Crystal & Space group & Method & Cell volume per atom [Å3/atom] \\
\hline
C8H16CdCl4N6O2 & P-1 & r2SCAN+rVV10 & 11.0 \\